First-principles data

crystal	space group	functional	result
inverse perovskite Ca₃PbO	-	GGA-PBEsol	unit-cell volume 111.0 Å³; number of atoms in the cell 5; volume per atom 22.20 Å³
Sc₃Cu₂Zn	P4/mmm	DFT-LDA	unit-cell volume (6 atoms) 96.62 Å³
Na₃MnCr₃O₈	R3̄m	r2SCAN+U	unit-cell volume (hexagonal axes) 482.4 Å³; number of formula units Z 3
ZrTi₂Se₆	P3̄1m	r2SCAN+D3(BJ)	unit-cell volume (Z = 1) 208.2 Å³